## tetragonal Ni$_9$PtGe$_2$ (No. 123)
r2SCAN results
mean Bader basin volume (Ni): 10.5 Å³
mean Bader basin volume (Pt): 16.4 Å³
mean Bader basin volume (Ge): 12.6 Å³

## monoclinic Rb$_2$Bi$_2$NpS$_6$ (No. 12)
r2SCAN+rVV10 results
mean Bader basin volume (Rb): 28.7 Å³
mean Bader basin volume (Bi): 22.1 Å³
mean Bader basin volume (Np): 19.3 Å³
mean Bader basin volume (S): 32.8 Å³

## triclinic C$_{11}$H$_{11}$NO$_4$S (No. 2)
r2SCAN+rVV10 results
mean Bader basin volume (C): 9.8 Å³
mean Bader basin volume (H): 6.2 Å³
mean Bader basin volume (O): 17.1 Å³
mean Bader basin volume (N): 11.6 Å³
mean Bader basin volume (S): 5.5 Å³

## tetragonal Eu$_2$NiH$_6$ (No. 139)
r2SCAN results
mean Bader basin volume (Eu): 17.7 Å³
mean Bader basin volume (Ni): 12.2 Å³
mean Bader basin volume (H): 7.0 Å³